* ZrPd3/ZnS (001): r2SCAN meta-GGA interfacial energy 0.92 J m-2
* YPd3/CdTe (110): r2SCAN meta-GGA interfacial energy 0.39 J m-2
* Zr2Ni/AlGaN2 (000-1): r2SCAN meta-GGA interfacial energy -1.02 J m-2
* ScCo/InGaP2 (001): r2SCAN meta-GGA interfacial energy -0.65 J m-2
* Zr3Si2/Si (111), with interfacial Te: r2SCAN meta-GGA interfacial energy 0.96 J m-2
* HfRu/F-terminated diamond (110): r2SCAN meta-GGA interfacial energy -4.39 J m-2
* WNi4/ZnS (110): r2SCAN meta-GGA interfacial energy 1.40 J m-2
* NbNi3 on diamond(001): r2SCAN meta-GGA interfacial energy 4.25 J m-2
* IrSn on c-BN(110): r2SCAN meta-GGA interfacial energy 3.62 J m-2
* PdGa5 on AlGaAs2(110): r2SCAN meta-GGA interfacial energy 0.62 J m-2
* PtGe2/Si (110): r2SCAN meta-GGA interfacial energy 0.227 J m-2
* NbGe2/4H-SiC (000-1): r2SCAN meta-GGA interfacial energy 1.94 J m-2
* Ni2Si on AlP(110): r2SCAN meta-GGA interfacial energy 1.31 J m-2
* Cr3Si/CdZnTe2 (001): r2SCAN meta-GGA interfacial energy 1.73 J m-2